First-principles data

[DFT-r2SCAN] Ba3LaInO6 (R-3c), at 300 K: κ_lat = 3.4 W/m·K, phonon thermal conductivity of the isotopically pure crystal = 3.4 W/m·K, lattice thermal conductivity κ_L for 100 nm grains = 2.6 W/m·K, thermal diffusivity of the lattice = 1.7 mm²/s, constant-volume heat capacity = 2.07 MJ/(m³ K), anharmonic linewidth/frequency (heat-capacity-weighted, %) = 3.1
[DFT-r2SCAN] Zr5NbRu4 (No. 123): plasma frequency = 4.27 eV, r.m.s. Fermi speed = 5.21 ×10⁵ m/s, product of electrical resistivity ρ and carrier mean free path λ = 14.7 ×10⁻¹⁶ Ω m², minimum plasma frequency = 3.12 eV, ħω_p (max) = 4.74 eV, resistivity × MFP along the best axis = 11.8 ×10⁻¹⁶ Ω m²
[DFT-r2SCAN] FeCoNi2 (No. 123): bulk modulus B_0 = 210 GPa
[DFT-r2SCAN] Pd2US4 (I41/a): average QTAIM charge of Pd = 0.41 e, average QTAIM charge of U = 2.16 e, average QTAIM charge of S = -0.75 e
[DFT-r2SCAN] Hf2MoNi (No. 123): ρλ product along the least favorable axis = 15.3 ×10⁻¹⁶ Ω m²
[derived from AMSET without the carriers' screening of phonons (r2SCAN's bands fitted to HSE06's, with spin-orbit coupling), and from the phonons' Boltzmann equation (r2SCAN)] Ag2BeGeTe4 (No. 82), temperature: 300: peak p-type ZT at 900 K with the lattice thermal conductivity scaled from 300 K = 2.05
[DFT-r2SCAN] Li2PdGa (No. 216): electron-phonon coupling strength = 0.44, partial λ of the lowest three phonon branches relative to λ_tot = 52 %, superconducting transition temperature = 0.46 K, anisotropic T_c = 0.49 K, McMillan superconducting critical temperature = 0.56 K, Allen–Dynes T_c = 0.57 K
[r2SCAN+rVV10] Bi2ZnF12 (011) (No. 2), terminated by F over F and F, from the bulk band edges: surface EA = 8.38 eV
[r2SCAN + SOC] Zr(PO4)F (C2/c), electrons: Seebeck coefficient (1e+18 cm⁻³ doping, 300 K) = -662 uV/K, Seebeck coefficient (1e+19 cm⁻³ doping, 300 K) = -464 uV/K, Seebeck coefficient (1e+20 cm⁻³ doping, 300 K) = -270 uV/K, Seebeck coefficient (1e+21 cm⁻³ doping, 300 K) = -101 uV/K
[r2SCAN shifted to the HSE06 gap] BaLaCdTaO6 (No. 8): static index of refraction (electronic only) = 2.06, optical dielectric constant = 4.22, real part of the complex refractive index at 589 nm = 2.10, zero-frequency electronic birefringence Δn(0) = 0.026, Δn(589 nm) = 0.026, Abbe no. = 36
[DFT-r2SCAN] Sc4BiS2 (No. 63): axial strain ε_a (%) at a volume strain of 1% = 0.30, per cent change in b-axis length for a unit-cell volume change of 1 per cent = 0.39, percent expansion of the c axis for 1% volume expansion = 0.31
[DFT-PBEsol] Ba2SrAu (No. 123): bulk resistivity × MFP, directional mean = 23.72 10⁻¹⁶ Ω m², ρλ perpendicular to the c-axis = 21.87 10⁻¹⁶ Ω m², product of resistivity and electron mean free path along the c direction = 28.54 10⁻¹⁶ Ω m², ν (Hill average) = 0.272, v_L (polycrystal) = 2.405 km s⁻¹, transverse elastic wave velocity in the polycrystal = 1.346 km s⁻¹